formula & space group & method & cell volume V [Å³] & number of formula units Z \\
\hline
Yb2Al47B98 & No. 175 & r2SCAN & 1261 & 1 \\